When orthorhombic KInSb3P (space group Pnma) (temperature: 300, bands: hse06, carriers: electrons, doping: 19) is calculated with AMSET without the carriers' screening of phonons (r2SCAN's bands fitted to HSE06's, with spin-orbit coupling), the thermoelectric power from AMSET for 10¹⁹ electrons/cm³ at 300 K is -305 μV/K.